Simulation summary

According to r2SCAN, Ca$_{3}$In$_{2}$Ge$_{3}$O$_{12}$ (Ia-3d) has a pressure derivative of the band gap of 41.7 meV/GPa, a computed band gap volume deformation potential of -5.42 eV, a computed direct-gap volume deformation potential a$_{V}$ of -5.42 eV and a bulk modulus B of 130 GPa.
According to HSE06 + spin-orbit coupling, electrons in BaSn$_{2}$F$_{6}$ (C2/c) has a thermopower at 600 K for a doping level of 1e+18 cm⁻³ of -714 μV K⁻¹, a thermopower at 600 K for a doping level of 1e+19 cm⁻³ of -516 μV K⁻¹, a thermopower at 600 K for a doping level of 1e+20 cm⁻³ of -318 μV K⁻¹ and a thermopower at 600 K for a doping level of 1e+21 cm⁻³ of -127 μV K⁻¹.